DFT results

tetragonal ZrO₂; r2SCAN; shear modulus: 70.7 GPa; Young's modulus E: 188 GPa; vs experiment: Young's modulus = 205 GPa (298 K, partially stabilised with 3 mol% Y2O3); ZrO2 (baddeleyite, P21/c): shear modulus = 97 GPa
Nb2MoIn (space group P4/mmm); r2SCAN; real dielectric function ε_1(633 nm): 12; imaginary part of the relative permittivity at 633 nm: 28
RaAu2F8 (space group I-4); r2SCAN; volume: 17.1 Å³/atom
HgZnSe₂ (space group I4̄2d), electrons as charge carriers; r2SCAN + spin-orbit coupling (remark: The undoped crystal's own electrons and holes change the coefficient by 10 μV/K or more up to 10¹⁸ per cm³ at 900 K, and the second set's often at heavier doping and lower temperature too. Those values hang on the gap, and on giving electrons and holes the same relaxation time. r2SCAN usually makes a gap too narrow. HSE06 gives these bands a gap of 0.92 eV); absolute Seebeck coefficient S(T = 600 K) at doping level N = 1e+18 cm⁻³: -222 μV/K; absolute Seebeck coefficient S(T = 600 K) at doping level N = 1e+19 cm⁻³: -90 μV/K
K₃NaCu₂P₂ (space group Pm); r2SCAN; electron effective mass m*: 0.39 m_e
aragonite-type SrCO₃, O vacancy (V_O), 8d site (0.09, 0.03, 0.82); HSE06; charge-state transition level (-/2-) referenced to the VBM: 5.91 eV; charge-state transition level (-/2-) under the CBM: 0.53 eV
ZrSnO4 (space group I-4m2), at 600 K; r2SCAN; lattice thermal conductivity: 8.9 W/m·K; κ_lat without phonon-isotope scattering: 8.9 W/m·K; lattice contribution to the thermal conductivity with 100 nm grains: 6.9 W/m·K; lattice heat diffusivity: 3.3 mm²/s; constant-volume volumetric heat capacity ρc_v: 2.72 MJ/(m³ K); anharmonic phonon linewidth as a percentage of phonon frequency (weighted by heat capacity): 2.9
Nb2RuTe4, (110) film, about 11 Å thick (on the ordered crystal's own axes); SCAN+rVV10; electron work function: 4.59 eV
Rb3MnH8 (space group P63mc); r2SCAN; ⟨V_Bader⟩(Rb): 28.7 Å^3; ⟨V_Bader⟩(Mn): 10.7 Å^3; ⟨V_Bader⟩(H): 11.5 Å^3
Fm3̄m CaO(100)/Pnma Ba₃GeO(010); r2SCAN+rVV10; ideal work of separation: 0.600 J/m2; shortest interatomic distance across the interface: 2.29 Å; interface dipole potential: -0.201 eV
monoclinic HfO₂, Si atom occupying a Hf lattice site (Si_Hf); r2SCAN (remark: some electrons of Si_Hf(-2) may be the host's own); charge-state transition level (-/2-) referenced to the VBM: 4.33 eV
Mg₂C (space group Fm3̄m); r2SCAN; Frohlich constant for electrons: 0.459; binding energy of the electron polaron: 33 meV; electron polaron mass: 0.30 m_e; Frohlich coupling strength for holes: 1.02; hole polaron binding energy: 74 meV
InCrWO₆ (space group P3̄1c); r2SCAN + spin-orbit coupling; orbital moment of Cr for c-axis magnetisation: -0.025 μ_B; orbital moment of W for c-axis magnetisation: -0.002 μ_B; μ_orb of Cr (spins ∥ [1 1̄ 0]): -0.025 μ_B; μ_orb of W (spins ∥ [1 1̄ 0]): -0.005 μ_B
Sn₂GeSi(010) surface (space group P2₁/m), hydrogen-terminated film, 6.4 Å thick; vdW-DF2 (remark: doubtful: it includes the strain energy of another functional's geometry); surface formation energy with respect to the bulk and H₂ molecules: 0.417 J/m2
LaY₂Co (space group Cmcm); r2SCAN; formation enthalpy: 0.00 eV per atom
Hf₃Zr₂In₂ (space group C2/m); r2SCAN; ε_2^inter(3 eV): 15; ε_2^inter(5 eV): 9.1
MoCu (space group Pmmn), in the TaCu lattice; r2SCAN; DOS within ~0.2 eV of E_F: 0.752 states/eV per atom; Fermi velocity averaged over the Fermi surface: 3.668 10⁵ m/s; direction-averaged Drude plasma frequency: 4.884 eV; mean ρ_0 × λ over crystal directions: 9.566 10⁻¹⁶ Ω m²
V₃Rh₃Pt₂ (space group Immm); r2SCAN; calculated energy gap including spin-orbit interaction: 0.00 eV
Sc₂SnSe (space group Pmmn); r2SCAN; ρλ along the worst axis: 76.0 ×10⁻¹⁶ Ω m²
YAgSn₂Se₄ (space group P2/m), electrons as charge carriers; r2SCAN + spin-orbit coupling (remark: The undoped crystal's own electrons and holes change the coefficient by 10 μV/K or more up to 10¹⁸ per cm³ at 600 K and up to 10¹⁹ at 900 K, and the second set's often at heavier doping and lower temperature too. Those values, of which some even have their sign reversed, hang on the gap, and on giving electrons and holes the same relaxation time. r2SCAN usually makes a gap too narrow. HSE06 gives these bands a gap of 0.90 eV); absolute Seebeck coefficient S(T = 300 K) at doping level N = 1e+18 cm⁻³: -492 μV/K; absolute Seebeck coefficient S(T = 300 K) at doping level N = 1e+19 cm⁻³: -308 μV/K; absolute Seebeck coefficient S(T = 300 K) at doping level N = 1e+20 cm⁻³: -168 μV/K; absolute Seebeck coefficient S(T = 300 K) at doping level N = 1e+21 cm⁻³: -54 μV/K
SrGa (space group P1̄); r2SCAN; average Bader charge of Sr: 1.25 e; average Bader charge of Ga: -1.25 e
Gd₃Y₅O₁₂ (space group P1); r2SCAN; E_hull: 1 meV atom⁻¹; atomisation energy per atom: 7.15 eV per atom; mass density: 6.04 g/cm3
AgZnGaTe₃ (space group Cm), F atom occupying a Te lattice site (F_Te), Wyck. 2a, frac. coords. 0.5 0 0.73; r2SCAN+rVV10 with HSE06 band edges; ZPL (h⁺ capture at q = 0): 0.82 eV; Franck–Condon shift for hole capture at charge 0: 0.68 eV; average phonon energy ⟨ħω⟩ for hole trapping at a defect of charge 0: 19 meV; lower bound on the HR factor for hole capture at charge 0: 35.2; classical barrier ΔE_b for non-radiative hole capture in the 0 charge state: 0.01 eV
C₈H₁₀Cl₂MnN₄O₂(010) surface (space group C2/c), outermost layer 2 Cl, subsurface 4 H (out of C₂H₄N₂), 2 H, 2 O (out of MnC₂H₂O₂), MnC₂H₂ (out of MnC₂H₂O₂), C₂N₂ (out of C₂H₄N₂) and 2 C; r2SCAN+rVV10; outward relaxation of surface Cl atoms relative to the slab center: -0.10 Å